First-principles data

We ran r²SCAN+rVV10 on Y8As3TeSe4 (space group R-3m) and found that its mean Bader basin volume (Y) is 16.0 Å³, its mean Bader basin volume (As) is 33.2 Å³, its mean Bader basin volume (Te) is 37.5 Å³ and its mean Bader basin volume (Se) is 32.4 Å³.
We ran r²SCAN on BaCa2WN4 (space group Pbca) and found that its mean Bader basin volume (Ba) is 25.9 Å³, its mean Bader basin volume (Ca) is 13.1 Å³, its mean Bader basin volume (W) is 12.2 Å³ and its mean Bader basin volume (N) is 18.9 Å³.
When Zr5Ga (space group P-62m, no. 189) is calculated with r²SCAN, the mean Bader basin volume (Zr) is 21.5 Å³ and the mean Bader basin volume (Ga) is 23.7 Å³.
When C6H2Br2ClF (space group P21/c) is calculated with r²SCAN+rVV10, the mean Bader basin volume (C) is 9.8 Å³, the mean Bader basin volume (H) is 5.8 Å³, the mean Bader basin volume (Br) is 32.3 Å³, the mean Bader basin volume (Cl) is 28.4 Å³ and the mean Bader basin volume (F) is 16.4 Å³.
We ran r²SCAN on YbBi2O4Cl (space group P4/mmm, no. 123) and found that its mean Bader basin volume (Yb) is 12.0 Å³, its mean Bader basin volume (Bi) is 19.8 Å³, its mean Bader basin volume (O) is 13.0 Å³ and its mean Bader basin volume (Cl) is 28.1 Å³.
When Ca8IrPd2 (space group C2/m, no. 12) is calculated with r²SCAN, the mean Bader basin volume (Ca) is 18.2 Å³, the mean Bader basin volume (Ir) is 60.6 Å³ and the mean Bader basin volume (Pd) is 52.8 Å³.
When Mg4ZnGa2 (space group R-3m, no. 166) is calculated with r²SCAN, the mean Bader basin volume (Mg) is 7.5 Å³, the mean Bader basin volume (Zn) is 25.3 Å³ and the mean Bader basin volume (Ga) is 41.6 Å³.
We ran r²SCAN on TaCu2Zn (space group P4/mmm, no. 123) and found that its mean Bader basin volume (Ta) is 15.2 Å³, its mean Bader basin volume (Cu) is 13.4 Å³ and its mean Bader basin volume (Zn) is 12.3 Å³.